Calculated properties

NiAs-type manganese monoselenide by r2SCAN meta-GGA → energy above the hull (EAH) 14 meV atom⁻¹, E_coh 3.80 eV/atom, D_calc 5.63 g/cm3 [experimental value: MnSe (Fm-3m): cohesive energy = 680 kJ/mol, or 3.52 eV per atom (heats of formation), density = 5.55 g/cm³ (288 K)]
orthorhombic Ge2Li3Na (Pnma) by r2SCAN meta-GGA → shear elastic modulus 25.0 GPa, Young's modulus 59.1 GPa, ν 0.18, D_calc 2.89 g/cm3, bulk modulus (K) 31.0 GPa, universal anisotropic index 0.72
Ba3La (P-6m2) by DFT-LDA (remark: without LO-TO splitting) → top zone-centre optical mode 97 cm-1
monoclinic C15H22O (P2_1) by r2SCAN+rVV10 → elastic constant C46 -0.4 GPa
orthorhombic La4O4S2Se (Amm2) by r2SCAN meta-GGA → Fröhlich coupling constant α for electrons 1.87, polaronic binding energy of a conduction electron 82 meV, e⁻ polaron eff. mass 0.75 m₀, hole Fröhlich coupling constant 2.69, hole polaron binding energy 116 meV, polaron-renormalized hole effective mass 2.4 m₀
amorphous As21Ge5Te74 by r2SCAN+rVV10 (remark: a learned potential made the glass) → constant-volume specific heat (harmonic approximation, 100 K) 0.178 J/(g K), constant-volume specific heat (harmonic approximation, 150 K) 0.198 J/(g K), constant-volume specific heat (harmonic approximation, 200 K) 0.206 J/(g K), constant-volume specific heat (harmonic approximation, 250 K) 0.211 J/(g K), constant-volume specific heat (harmonic approximation, 300 K) 0.213 J/(g K), constant-volume specific heat (harmonic approximation, 400 K) 0.216 J/(g K)
tetragonal InRu3Ta2 (P4/mmm) by r2SCAN meta-GGA → magnitude of C_Q(In) 71.6 MHz, In NQR frequency ν_NQR (highest line) 11.9 MHz
Re(0001) on CaF2(111) (fluorite structure) by r2SCAN+rVV10 (remark: this method failed a lab check: a work of adhesion's change between two substrates) → work of separation W_sep 0.56 J m-2, work of adhesion W_ad (at most 2γ_metal) 0.56 J m-2, Young–Dupré contact angle 146 °
FeSbO2F2 (C2/c) by r2SCAN meta-GGA → mean Fe spin magnetic moment including the spin polarization it induces 4.89 μB
cubic AlRh7 (Fm-3m) by r2SCAN meta-GGA → rhodium 4d occupation number per atom 8.2, centroid of the occupied Rh 4d PDOS (E_F = 0) -2.98 eV, aluminum 3p occupation number per atom 2.1, centroid of the occupied Al 3p PDOS (E_F = 0) -4.02 eV
monoclinic AgAuSe3Te (P2_1/m), free holes by r2SCAN + SOC (remark: The undoped crystal's own electrons and holes change the coefficient by 10 μV/K or more up to 10¹⁹ per cm³ at 300 K, up to 10²⁰ at 600 K and up to 10²⁰ at 900 K, and the second set's often at heavier doping and lower temperature too. Those values hang on the overlap, and on giving electrons and holes the same relaxation time. r2SCAN can close a real gap. HSE06 gives these bands a gap of 0.28 eV) → thermoelectric power (TEP) at 600 K with doping of 1e+18 per cubic centimetre 15 uV/K, thermoelectric power (TEP) at 600 K with doping of 1e+19 per cubic centimetre 37 uV/K, thermoelectric power (TEP) at 600 K with doping of 1e+20 per cubic centimetre 116 uV/K, thermoelectric power (TEP) at 600 K with doping of 1e+21 per cubic centimetre 56 uV/K
Sb0.05Se0.95 glass by r2SCAN+rVV10 (remark: a learned potential made the glass) → constant-volume specific heat (harmonic approximation, 100 K) 0.227 J/(g K), constant-volume specific heat (harmonic approximation, 150 K) 0.263 J/(g K), constant-volume specific heat (harmonic approximation, 200 K) 0.280 J/(g K), constant-volume specific heat (harmonic approximation, 250 K) 0.289 J/(g K), constant-volume specific heat (harmonic approximation, 300 K) 0.294 J/(g K), constant-volume specific heat (harmonic approximation, 400 K) 0.300 J/(g K)
monoclinic Al6La4O16Sr (Pm) by DD-r2SCANH with spin-orbit coupling → E_g^dir − E_g (DD-r2SCANH) 0.00 eV
orthorhombic SeSi2 (Cmcm) by HSE06 + SOC → Seebeck coefficient at zero doping and 300 K with 1/τ(E) ∝ DOS(E) 236 uV/K, Seebeck coefficient at zero doping and 600 K with 1/τ(E) ∝ DOS(E) 33 uV/K, Seebeck coefficient at zero doping and 900 K with 1/τ(E) ∝ DOS(E) -25 uV/K
Ni7SnP2 (I4/mmm) by r2SCAN meta-GGA → unscreened Drude plasma energy 4.23 eV, minimum principal-axis bare plasma energy ħω_p,min 3.30 eV, lowest plasmon frequency 19.94 eV, Q_LSP (−ε′/ε″) at 633 nm 0.27, solar-weighted absorptance of an optically thick sample 39 %, visible light transmittance of a 10 nm film 28 %
amorphous Si63Ba37 oxide by r2SCAN+rVV10 (remark: a learned potential made the glass) → material density 3.81 g/cm3